We ran r2SCAN+U on Ca2Fe22O33 (P1, no. 1) and found that its VB effective density of states at room temperature is 4.3e+20 per cm³, its E(VB) − E(VB−1) in the spin channel of the valence-band maximum is 0.01 eV and its energy spacing ΔE between the α- and β-spin valence-band tops is 0.34 eV. When Rb3EuSi2O7 (P6_3/mmc, no. 194) is calculated with r2SCAN, the VB effective density of states at room temperature is 7.3e+20 per cm³, the E(VB) − E(VB−1) in the spin channel of the valence-band maximum is 0.00 eV and the energy spacing ΔE between the α- and β-spin valence-band tops is 0.20 eV. When LiTlNpCl6 (P-31c, no. 163) is calculated with r2SCAN+rVV10, the VB effective density of states at room temperature is 2.9e+20 per cm³, the E(VB) − E(VB−1) in the spin channel of the valence-band maximum is 0.00 eV and the energy spacing ΔE between the α- and β-spin valence-band tops is 0.27 eV. When FrNp2O6 (P-1) is calculated with r2SCAN, the VB effective density of states at room temperature is 1.1e+21 per cm³, the E(VB) − E(VB−1) in the spin channel of the valence-band maximum is 0.26 eV and the energy spacing ΔE between the α- and β-spin valence-band tops is 0.05 eV. We ran r2SCAN+U on KCoFe(PO4)2 (P2_1/c, no. 14) and found that its VB effective density of states at room temperature is 6.4e+20 per cm³, its E(VB) − E(VB−1) in the spin channel of the valence-band maximum is 0.00 eV and its energy spacing ΔE between the α- and β-spin valence-band tops is 0.31 eV. We ran r2SCAN+U on manganous phosphate (P2_1/c, no. 14) and found that its VB effective density of states at room temperature is 6.5e+20 per cm³, its E(VB) − E(VB−1) in the spin channel of the valence-band maximum is 0.00 eV and its energy spacing ΔE between the α- and β-spin valence-band tops is 0.28 eV. We ran r2SCAN+U on BaVF6 (P-1, no. 2) and found that its VB effective density of states at room temperature is 1.4e+21 per cm³, its E(VB) − E(VB−1) in the spin channel of the valence-band maximum is 2.37 eV and its energy spacing ΔE between the α- and β-spin valence-band tops is 2.44 eV. We ran r2SCAN+rVV10 on C20H32MnN6O12 (P-1) and found that its VB effective density of states at room temperature is 7e+20 per cm³, its E(VB) − E(VB−1) in the spin channel of the valence-band maximum is 0.27 eV and its energy spacing ΔE between the α- and β-spin valence-band tops is 1.78 eV. When C12H30Cl2N2NiO6 (P-1, no. 2) is calculated with r2SCAN+rVV10, the VB effective density of states at room temperature is 5.5e+20 per cm³, the E(VB) − E(VB−1) in the spin channel of the valence-band maximum is 0.75 eV and the energy spacing ΔE between the α- and β-spin valence-band tops is 0.65 eV. We ran r2SCAN+U on SrNiOsO6 (P312, no. 149) and found that its VB effective density of states at room temperature is 1.4e+20 per cm³, its E(VB) − E(VB−1) in the spin channel of the valence-band maximum is 0.00 eV and its energy spacing ΔE between the α- and β-spin valence-band tops is 0.46 eV. When CeGdO2S (P3m1, no. 156) is calculated with r2SCAN, the VB effective density of states at room temperature is 1.5e+21 per cm³, the E(VB) − E(VB−1) in the spin channel of the valence-band maximum is 2.91 eV and the energy spacing ΔE between the α- and β-spin valence-band tops is 2.55 eV. When CeGdZn2As2O2 (P4mm, no. 99) is calculated with r2SCAN, the VB effective density of states at room temperature is 5.8e+20 per cm³, the E(VB) − E(VB−1) in the spin channel of the valence-band maximum is 0.82 eV and the energy spacing ΔE between the α- and β-spin valence-band tops is 0.86 eV.